Computed values

Pd₂SrAs₂ [I4/mmm], keeping the SrCo₂As₂ lattice; DFT-PBEsol; frequency of the lowest Γ-point optical mode (negative values denote imaginary frequencies): 80.31 cm⁻¹
SnCa₆O₈ [Fm3̄m], Al at the Sn position; r2SCAN with HSE06 band edges (remark: further charges may be stable); zero-phonon transition energy for electron capture by the q = 0 defect: 3.29 eV; structural relaxation energy after a defect of charge 0 captures an electron: 1.33 eV; mean phonon energy E_ph for capture of an electron by the 0 charge state: 56 meV; lower bound on the Huang–Rhys factor S for electron capture in charge state 0: 23.6; classical nonradiative multiphonon (NMP) barrier for electron capture in charge state 0: 0.73 eV; emission peak energy for radiative electron capture in charge state 0: 1.96 eV